| Crystal | Symmetry | Case | Theory | Result |
|---|---|---|---|---|
| CoSbS3 | Pnma, #62 | - | HSE | calculated least direct gap 1.67 eV; calculated band gap with spin-orbit coupling 1.04 eV; calculated least direct gap with spin-orbit coupling 1.65 eV |
| BiSrO2Br | Cmcm, #63 | N on the O site | r2SCAN with HSE06 band edges | zero phonon line (electron capture at charge 0) 2.71 eV; relaxation energy (electron capture at charge 0) 0.79 eV; mean phonon energy (electron capture at charge 0) 39 meV; lower bound on the Huang Rhys factor (electron capture at charge 0) 20.1; emission peak if radiative (electron capture at charge 0) 1.93 eV |